First-principles data

## WO3 in P21/c, interstitial Ru
DFT-HSE06 results
remark: further charges may be stable
zero phonon line (hole capture at charge +3): 1.88 eV
relaxation energy (hole capture at charge +3): 1.02 eV
mean phonon energy (hole capture at charge +3): 68 meV
lower bound on the Huang Rhys factor (hole capture at charge +3): 15.1
classical barrier to nonradiative capture (hole capture at charge +3): 0.18 eV
emission peak if radiative (hole capture at charge +3): 0.86 eV

## Cu2BS3 in Cmc21
DFT-r2SCAN results
remark: metallic, and in good metals electrons carry most of the heat
bulk over shear modulus: 2.88
longitudinal sound speed: 5.97 km/s
transverse sound speed: 2.91 km/s
mean sound speed: 3.27 km/s
Debye temperature: 393 K
minimum lattice thermal conductivity: 1.1 W/(m K)